Calculations on Ba1 Hf1 Mg1 O6 Zr1 in Pmmm with PBEsol yield a volume of the conventional unit cell of 139.6 Å³ and a number of atoms in the cell of 10.

Calculations on Sr4RuCrO8 (strontium ruthenium chromium oxide) in Cmmm with PBE+U yield a volume of the unit cell (Z = 2) of 389.2 Å³ and a volume per atom of 13.90 Å³.

With PET-OMAD-S (machine-learned potential), we obtain for Al5GaSb2As4 in P3m1 a cell volume V of 298.5 Å³ and a number of atoms in the cell of 12.

With PBEsol, we obtain for Rb2KAg3Bi2 in R-3m a cell volume V (hexagonal axes, 24 atoms) of 790.6 Å³.

With LDA, we obtain for Sr2AsCl in R-3m a conventional cell volume (hexagonal axes) of 342.1 Å³, a number of atoms in the cell of 12 and a volume per atom of 28.51 Å³.

With r²SCAN, we obtain for LiSnAs (lithium tin arsenide) in R-3m a unit-cell volume (hexagonal axes) of 400.6 Å³ and a number of formula units Z of 6.

With MACE-MPA-0 (machine-learned potential), we obtain for CaMg3Ge8 (calcium magnesium germanide) in R-3m a volume of the unit cell (hexagonal axes, 36 atoms) of 789.7 Å³.

With vdW-DF-cx, we obtain for Se3 Ta2 Te1 in P63mc a unit-cell volume of 268.7 Å³ and a number of formula units Z of 2.

Calculations on Al1 As1 C2 Nb4 in P-6m2 with r²SCAN yield a cell volume (8 atoms) of 116.1 Å³ and a volume per atom of 14.52 Å³.

With LDA, we obtain for CuF3 (copper fluoride) in R-3c a conventional cell volume (hexagonal axes) of 258.7 Å³ and a number of formula units Z of 6.

Calculations on As1 O1 Ta1 in P21/c with MACE-MPA-0 (machine-learned potential) yield a cell volume (Z = 4) of 190.1 Å³.

With optPBE-vdW, we obtain for Br6 Ca1 Cd1 In1 Na1 in R3 a conventional cell volume (hexagonal axes, 30 atoms) of 985.3 Å³.

Calculations on the Ca-Ni-Pd compound CaNiPd6 in Fm-3m with r²SCAN yield a unit cell volume (Z = 4) of 494.4 Å³.

Calculations on rocksalt ZrC with PBEsol yield a volume of the unit cell (8 atoms) of 102.0 Å³.

Calculations on rocksalt ZrN with r²SCAN yield a unit cell volume (Z = 4) of 96.57 Å³.

Calculations on Ge2 Nb1 O8 Zr1 in P-42m with r²SCAN yield a unit cell volume (Z = 1) of 129.2 Å³.

Calculations on the Mn-Fe-Co-Pd compound Mn2Fe4CoPd5 in Pmm2 with PET-OMat-S (machine-learned potential) (remark: not the ground state) yield a conventional cell volume (12 atoms) of 165.7 Å³.

With r2SCAN+rVV10, we obtain for Sr2SnF6 (strontium tin fluoride) in P4/nmm a volume of the unit cell of 279.9 Å³ and a number of atoms in the cell of 18.

Calculations on Yb2NpO6 in P42/mnm with r²SCAN yield a unit cell volume of 254.3 Å³, a number of atoms in the cell of 18 and a volume per atom of 14.13 Å³.

Calculations on Se1 Te5 Zr3 in R3 with BEEF-vdW yield a unit cell volume (hexagonal axes, 27 atoms) of 856.7 Å³.

Calculations on W2Mo2N3 (tungsten molybdenum nitride) in R3m with PBEsol yield a unit-cell volume (hexagonal axes) of 227.0 Å³ and a number of formula units Z of 3.

With r²SCAN, we obtain for CsTlOs4O12 (cesium thallium osmium oxide) in I-4m2 a volume of the conventional unit cell (Z = 2) of 516.4 Å³ and a volume per atom of 14.35 Å³.

With PBE, we obtain for MgHg2S2Se in P3m1 a volume of the unit cell of 161.4 Å³, a number of formula units Z of 1 and a volume per atom of 26.89 Å³.

Calculations on Pt2PdNi4 in R3m with r²SCAN yield a unit-cell volume (hexagonal axes) of 272.9 Å³ and a number of formula units Z of 3.

With r²SCAN, we obtain for AuScO2 (gold scandium oxide) in P63/mmc a volume of the conventional unit cell (8 atoms) of 110.4 Å³.

Calculations on the Hf-Sn compound HfSn2 in P6222 with r²SCAN yield a unit cell volume (9 atoms) of 200.4 Å³ and a volume per atom of 22.27 Å³.

Calculations on the Ru-In compound RuIn2 in P4/mmm with r²SCAN yield a volume of the unit cell (3 atoms) of 63.17 Å³.

Calculations on the Cu-Ag compound CuAg2 in Fmmm with PBEsol (remark: doubtful: the cells may differ in a second way, such as a distortion that only some of them made, so their differences needn't come from the stated change) yield a unit cell volume (12 atoms) of 179.0 Å³.

With SevenNet-0 (machine-learned potential), we obtain for F4 La1 Lu3 Se4 in Imm2 a unit cell volume of 444.2 Å³, a number of atoms in the cell of 24 and a volume per atom of 18.51 Å³.

With MACE-MPA-0 (machine-learned potential), we obtain for C8 Hf2 Nb2 Ta3 Ti1 in P1 a unit cell volume (16 atoms) of 182.6 Å³.

With PBE, we obtain for SnGe3 (tin germanide) in Pmn21 a unit cell volume of 214.4 Å³, a number of atoms in the cell of 8 and a volume per atom of 26.79 Å³.

Calculations on MoNiAs in P-62m with PBEsol yield a volume of the unit cell of 118.5 Å³ and a number of formula units Z of 3.